Computed values

Sn5Sb4Te (space group Immm) by r2SCAN+rVV10 => dNN(Sn–Sb) 3.03 Å, dNN(Sn–Te) 3.06 Å
hexagonal CW (space group #187) by r2SCAN meta-GGA => dNN(W–C) 2.20 Å
cubic GaIrTaTc (space group #216) by r2SCAN meta-GGA => dNN(Ta–Ir) 2.69 Å, dNN(Ta–Tc) 2.69 Å, dNN(Tc–Ga) 2.69 Å
orthorhombic BaIn4Pd2Y (space group #38) by r2SCAN meta-GGA => dNN(Pd–In) 2.75 Å, dNN(Ba–Pd) 2.99 Å, dNN(Y–Pd) 3.01 Å